Calculated properties

Compound & Space group & Case & Method & Result \\
\hline
N$_{2}$S$_{2}$Sn & C2/m & - & r2SCAN+rVV10 shifted to the HSE06 gap & refractive index n (λ → ∞) 2.20; electronic part of the relative permittivity (ε$_{el}$) 4.83; refractive index n (λ = 589 nm) 2.31; long-wavelength refractive-index anisotropy 0.175; birefringence at 589 nm 0.218; photon energy hν at the 1 per micron onset of direct absorption 3.01 eV \\
CuF$_{6}$Rh & R$\bar{3}$ & - & r²SCAN & hull distance 0.0 meV/atom; cohesive energy 3.61 eV per atom; density 5.09 g/cc \\
Pt2AuZn4 & Cmmm & - & r²SCAN & density 12.72 g/cc; energy above the convex hull of competing phases 13 meV/atom; cohesive energy 3.41 eV per atom; DOS at E$_{F}$ 0.25 per eV per atom \\
magnesium selenide & P4$_{2}$/mnm & +1.6% (100) biaxial strain & r²SCAN & mean atomic volume 27.4 Å3/atom \\
KCdI2Br & P4/mmm & - & HSE & mean atomic volume 39.0 Å3/atom \\
AuNbZr & P4/nmm & - & r²SCAN & C11 210 GPa; C12 108 GPa; C13 119 GPa; C33 232 GPa; C44 39.5 GPa; C66 64.2 GPa \\
beta-tellurium dioxide & - & - & r2SCAN+rVV10 & avg. Bader vol. (Te) 17.8 Å3; avg. Bader vol. (O) 14.0 Å3 \\
Hg2Mn3O8 & C2/m & - & r2SCAN+U & hull distance 0.0 meV/atom; density 7.57 g/cc; DFT+SOC formation energy -1.419 eV per atom \\